Calculations on GaAlSb₂ (P4̄m2) with r²SCAN+rVV10 yield a bulk modulus of 57 GPa. Calculations on RuIrGe₂ (Pmc2₁) with r²SCAN yield a bulk modulus of 206 GPa. With GGA-PBEsol, we obtain for MgCd₃Se₃Te (P3m1) a bulk modulus of 47 GPa. Calculations on MgHfAs₂ (R3m) with GGA-PBEsol yield a bulk modulus of 82 GPa. With r²SCAN, we obtain for CaCo₂Ni₃ (Cmmm) a bulk modulus of 130 GPa. Calculations on Cu₂HgSiTe₂Se₂ (C2) with r²SCAN+rVV10 yield a bulk modulus of 62 GPa. With r²SCAN, we obtain for V₂CuZn (Pmma) a bulk modulus of 162 GPa. With r²SCAN, we obtain for Ga₂AlCrS₆ (C2/c) a bulk modulus of 85 GPa. Calculations on La2PdSi3 (Fmmm) with r²SCAN yield a bulk modulus of 96 GPa. Calculations on RbGeAs (P3m1) with PBEsol+D3 yield a bulk modulus of 36 GPa. Calculations on SrP6N12H4 (Fmm2) with r²SCAN yield a bulk modulus of 101 GPa. With r²SCAN+rVV10, we obtain for SnS (Ama2) a bulk modulus of 25 GPa. Experimentally, SnS (alpha) has a bulk modulus of 36.6 GPa. Calculations on Sm2CoGe2 (C2/m) with r²SCAN yield a bulk modulus of 83 GPa. Calculations on Al₆PAs₄Sb (P3m1) with GGA-PBEsol yield a bulk modulus of 70 GPa. With r²SCAN, we obtain for Ca(SH)₂ (P3̄m1) a bulk modulus of 17 GPa. Calculations on Mg14NiCoO16 (Pmmm) with r²SCAN+U yield a bulk modulus of 171 GPa.